Simulation summary

- Au1 I3 Rb1 (space group #12): vdW-DF2 conventional cell volume (Z = 4) 915.4 Å³, volume per atom 45.77 Å³
- Al4 Cu1 Ni3 Rh4 (space group #38): PBEsol cell volume 358.5 Å³, number of formula units Z 2
- In2 Li1 Pd1 (space group #225): PBEsol conventional cell volume (16 atoms) 275.6 Å³
- Al1 Ba1 Pd2 (space group #194): r²SCAN unit cell volume (8 atoms) 190.7 Å³
- CoPt2Al4 (space group R-3m): PBEsol volume of the unit cell (hexagonal axes, 21 atoms) 304.6 Å³
- Al2 Co1 O4 (space group #91): r2SCAN+U+rVV10 volume of the unit cell (28 atoms) 262.6 Å³
- Co1 Ni1 Pt2 (space group #65): PBEsol unit cell volume 206.1 Å³, number of atoms in the cell 16, volume per atom 12.88 Å³
- BN (space group F-43m): SevenNet-0 (machine-learned potential) unit cell volume (Z = 4) 47.42 Å³, volume per atom 5.927 Å³